Simulation summary

According to r2SCAN meta-GGA, Ca₇Sb₃O₂ (I4/mmm) has an electronic density of states at the Fermi level N(EF) of 0.30 per eV per atom.
According to r2SCAN meta-GGA, Ca₂LaRhPt₂Pb₃ (Amm2) has an electronic density of states at the Fermi level N(EF) of 0.63 per eV per atom.